Calculations on thortveitite-type Sc2Ge2O7 with an optimally tuned hybrid (PBE-based) yield a SR exact-exchange weight from optimal tuning of 32.0 % and a WF spread Ω for the orbital used to tune the hybrid of 0.86 Å².